1. LaMgAg4 (space group Cmmm): r²SCAN volume of the conventional unit cell 258.6 Å³, number of formula units Z 2, volume per atom 21.55 Å³
2. In6Ga2Te3Se5 (space group Pm): r2SCAN+D3(BJ) volume of the conventional unit cell 491.7 Å³, number of formula units Z 1
3. HfSn2N4 (space group Pm): GGA-PBEsol volume of the conventional unit cell (14 atoms) 225.5 Å³
4. Rb2MgSiS4 (space group C2): r²SCAN volume of the conventional unit cell (16 atoms) 464.5 Å³
5. Nb6AlIn (space group Pm-3): PW91 volume of the conventional unit cell 145.6 Å³, number of atoms in the cell 8, volume per atom 18.20 Å³
6. Y9ScB14O3 (space group P3m1): r²SCAN volume of the conventional unit cell 331.6 Å³, number of atoms in the cell 27
7. La5Zn4Al (space group P4/mmm): GGA-PBEsol volume of the conventional unit cell 253.7 Å³, number of formula units Z 1
8. HfNiCuAl (space group F-43m): r²SCAN volume of the conventional unit cell 226.7 Å³, number of atoms in the cell 16